First-principles data

compound, symmetry, method, remark, result
cubic Rb4SrU3S12, No. 229, r²SCAN+rVV10, -, unit cell volume 1146 Å³; number of formula units Z 2
tetragonal Ti3Ru2Pt, No. 123, PBEsol, -, unit cell volume (6 atoms) 87.19 Å³
ZnSnO3, C2/m, MACE-MPA-0 (machine-learned potential), -, unit cell volume (Z = 4) 282.3 Å³
HfZrCr3N5, Imm2, PET-OMat-S (machine-learned potential), -, unit cell volume 204.4 Å³; number of formula units Z 2
Ag2PSe4, I-42m, PBEsol, doubtful: it relaxed to a cell whose proportions differ from the given one's by over 8%, unit cell volume 369.3 Å³; number of formula units Z 2; volume per atom 26.38 Å³
Al3O3(PO4), C2, r2SCAN, -, unit cell volume (Z = 4) 538.6 Å³
rhombohedral magnesium zirconate, No. 148, r²SCAN+rVV10, -, "unit cell volume (hexagonal axes, 30 atoms) 345.3 Å³; volume per atom 11.51 Å³"
tetragonal Ti2Ru8Zn3InGa2, No. 139, PET-OMat-S (machine-learned potential), -, unit cell volume (32 atoms) 461.0 Å³